DFT results

formula	space group	method	result
AgPtMo5Nb	Pmm2	optB88-vdW	unit cell volume (8 atoms) 129.9 Å³
HgAgLaSrO4	P2/m	r²SCAN	unit cell volume (Z = 1) 157.8 Å³; volume per atom 19.73 Å³